Pb2H2O2ClBr (P3m1) / DFT-PBEsol / unit cell volume (Z = 1) 151.9 Å³